First-principles data

At the DFT-r2SCAN level, Hf$_{2}$MnNi$_{9}$ [#123] shows an energy above hull (E$_{hull}$) of 38 meV per atom, an E$_{coh}$ per atom of 5.18 eV per atom, a DOS at E$_{F}$ of 0.39 per eV per atom, a band-structure Sommerfeld coefficient γ$_{band}$ of 11.2 mJ/(mol K²), a ρ of 10.7 g/cm3 and a heat of formation with spin-orbit effects included of -0.368 eV per atom.

At the r2SCAN+U level, Bi$_{2}$NiCrO$_{6}$ [#14] shows an energy above hull (E$_{hull}$) of 53 meV per atom, a DOS at E$_{F}$ of 0.21 per eV per atom, a band-structure Sommerfeld coefficient γ$_{band}$ of 4.9 mJ/(mol K²), a ρ of 8.92 g/cm3 and a heat of formation with spin-orbit effects included of -1.437 eV per atom.

At the DFT-r2SCAN level, Sc$_{2}$CrRu$_{5}$B$_{2}$ [#127] shows an energy above hull (E$_{hull}$) of 0.0 meV per atom, an E$_{coh}$ per atom of 6.04 eV per atom, a DOS at E$_{F}$ of 0.61 per eV per atom, a band-structure Sommerfeld coefficient γ$_{band}$ of 14.4 mJ/(mol K²) and a ρ of 8.66 g/cm3.

According to DFT-r2SCAN, La3Cu2Zn2P4 [P-3m1] has an energy above hull (E$_{hull}$) of 87 meV per atom, an E$_{coh}$ per atom of 4.29 eV per atom, a DOS at E$_{F}$ of 0.66 per eV per atom, a band-structure Sommerfeld coefficient γ$_{band}$ of 17.2 mJ/(mol K²) and a ρ of 6.04 g/cm3.